Compound	Space group	Theory	Unit cell volume (Z = 4) [Å³]
Au2WSiTe5	P-1	r2SCAN+rVV10	1003